Simulation summary

According to r2SCAN+rVV10, tellurium (space group #221) has a ΔH_f of 0.1 eV/atom. Measurements on Te (amorphous) find a formation enthalpy of 2.7 kcal/mol (298 K, relative to crystalline Te).
At the MACE-MPA-0 (machine-learned potential) level, Mn2GeSe4 (space group #65) (fixed Mn2SnSe4 cell) shows a wavenumber of the lowest-lying optical phonon at the Brillouin zone centre (negative if imaginary) of 54.85 cm⁻¹.
At the DFT (r2SCAN) level, FePtPdNi(11-20) surface (space group #160) (5.3 Å thick) shows a total magnetic moment per atom of 1.2 μB/atom.
At the HSE06+D3 level, LuBiPo3 (space group #160) shows a total magnetic moment per atom of 0.0 μB/atom.
According to r2SCAN+rVV10 with HSE06 band edges, Mg on Y's site in Y2MgSe4 (space group Fd-3m) (remark: further charges may be stable) has a ZPL (e⁻ capture at q = 0) of 1.74 eV, a Franck–Condon relaxation energy on electron trapping by the 0 charge state of 0.61 eV, an avg. phonon energy (e⁻ capture at q = 0) of 21 meV, a S (Huang–Rhys, lower bound) for e⁻ capture at q = 0 of 29.2, a classical energy barrier to non-radiative electron capture by the defect in charge state 0 of 0.52 eV and a PL band maximum ħω_max for radiative capture of a CBM electron in charge state 0 of 1.13 eV.
At the r2SCAN+U+rVV10 level, Tl2Mn3Br8 (space group #12) shows a zz component of the Tl electric-field-gradient tensor in its principal axis system of -9.10 ×10²¹ V/m² and a Tl-site field-gradient asymmetry parameter of 0.07.
At the DFT (r2SCAN) level, Ba2ZrTaO6(110) surface (space group #225) (outermost layer half a layer of O, subsurface Ba2ZrTaO2) shows a surface energy of 1.5 J m⁻².
According to DFT (r2SCAN), Co6ZnAs4 (space group #187) has an average Bader volume of Co of 10.9 Å3, an average Bader volume of Zn of 12.2 Å3 and an average Bader volume of As of 15.3 Å3.
According to DFT (r2SCAN), Zr2NbCu (space group #123) has a bulk modulus B of 118 GPa.
At the r2SCAN shifted to the HSE06 gap level, TlCr3S5 (space group C2/m) shows a theoretical absorption onset relative to the band gap of 0.74 eV, a direct-transition absorption onset at α = 10 × 10⁴ cm⁻¹ of 2.59 eV, a 589 nm absorption coefficient due to k-conserving transitions of 0.10 per μm and an ideal solar conversion efficiency of a 0.5 micron thick PV cell without phonon-assisted absorption of 10.9 %.
At the DFT (r2SCAN) level, Cu3(PO4)2·H2O (space group #15) shows an energy separation to the next valence band of the same spin of 0.00 eV.
At the r2SCAN with HSE06 band edges level, a C(P) center in zinc tetraphosphide (space group #92) (Wyckoff position 8b at (0.07, 0.68, 0.8)) (remark: further charges may be stable) shows a no. of unpaired electrons for defect charge 0 of 1 and a no. of unpaired electrons for defect charge -1 of 0.00.
At the r2SCAN+rVV10 level, Na3PaTi2Te6 (space group #12) shows a total magnetic moment per atom of 0.3 μB/atom.
According to RPA, on RPBE's structures, Heusler Ni2NbAl(110) surface has an adsorption energy of CO in the random phase approximation of -1.92 eV.
According to r2SCAN+U, V4O7F5 (space group #1) has a Pugh ratio (K/G) of 0.64, a v_l of 4.76 km/s, a speed of sound (transverse waves) of 3.38 km/s, an average sound speed v_avg of 3.66 km/s, a T_Debye of 472 K and a theoretical minimum κ_L of 1.2 W m-1 K-1.
According to hybrid DFT (HSE06), an O(Se) center in beta-germanium diselenide (reduced coordinates (0.43, 0.17, 0.4), position 4e) (remark: further charges may be stable) has a trap level E_t − E_v (0/2-) of 2.51 eV and a trap depth E_c − E_t (0/2-) of 0.00 eV.
At the DFT (r2SCAN) level, PdCu2AgAu (space group #12) shows a Fermi-level DOS including spin-orbit effects of 0.29 per eV per atom.
According to DFT (r2SCAN), anti-bixbyite zinc nitride has a bulk modulus B of 152 GPa.
At the DFT (r2SCAN) level, amorphous Fe44B32Co24 (remark: a learned potential made the glass) shows a mass density of 7.43 g cm⁻³.
At the DFT (r2SCAN) level, V4GaGeC2 (space group #187) shows a bulk modulus B of 195 GPa.
At the r2SCAN with HSE06 band edges level, a Fe(Sn) center in Cu6SnWSe8 (space group #216) (under the most favorable growth conditions for the defect) (remark: further charges may be stable) shows a midgap formation energy of 0.27 eV.
At the DFT (r2SCAN) level, Ba3Bi2RuO9 (space group #2) shows a m_e* at 8° from b of 0.39 m0, an electron mass in a direction 9° away from the perpendicular to the b–c plane of 1.2 m0 and an electron effective mass at 22° from the c axis of 4.2 m0.
At the r2SCAN+rVV10 level, C4H16Fe3N4Se4 (space group #15) shows a shear modulus of 12.1 GPa, a Young modulus of 30.8 GPa, a Poisson's ratio ν of 0.27, a ρ of 3.03 g cm⁻³, a bulk modulus B of 21.8 GPa and a universal anisotropy index A^U of 0.44.
According to DFT (r2SCAN), BaSnSi3O9 (space group #188) has an a-axis CTE at 300 K of 4.6 ppm/K, an α_b (300 K) of 4.6 ppm/K and a lattice thermal expansion coefficient (1/c)(dc/dT) at 300 K of -1.4 ppm/K.